Within r2SCAN+rVV10, monoclinic lanthanum silver telluride (LaAgTe2) (#10) is found to have a ρ of 6.24 g/cm³, an energy relative to competing phases of 68 meV/atom and a cohesive energy of 4.26 eV/atom. orthorhombic Mg-Ag compound MgAg (#62) was studied in r2SCAN meta-GGA, where its closest Mg–Ag contact distance equals 2.83 angstrom. Within r2SCAN meta-GGA, cubic beryllium mercury telluride (Be3HgTe4) (#215) (+1.5% biaxial strain in the (110) plane) is found to have a ρ of 5.862 g/cm³, a nearest-neighbor distance averaged over all atoms of 2.532 angstrom, a distance from mercury to the closest atom in its first coordination shell of 2.763 angstrom, a maximum first-shell Hg–neighbour separation r_max of 2.767 angstrom and a lattice strain Δd/d0 of the (110) planes of -0.951 %. Within r2SCAN + spin-orbit coupling, VNi2P2 (P-3m1) is found to have a V orbital magnetic moment (spin quantization axis along a) of -0.012 μ_B and a Ni orbital magnetic moment (spin quantization axis along a) of -0.001 μ_B.